{"compound": "strontium iridium bismuth oxide Sr2IrBiO6", "space_group": "P-1", "method": "LDA", "remark": "not the ground state", "total spin moment [μB per formula unit]": 0.65}
{"compound": "Li9SrCd3", "space_group": "C2/m", "method": "r²SCAN", "total spin moment [μB per formula unit]": 0.02}